Computed values

Calculations on an amorphous La0.9Ti0.1O1.55/4H-SiC gate stack with r2SCAN with hybrid band edges (remark: a learned potential made the glass) yield a band offset VBM(4H-SiC) − VBM(La0.9Ti0.1O1.55) of 1.935 eV.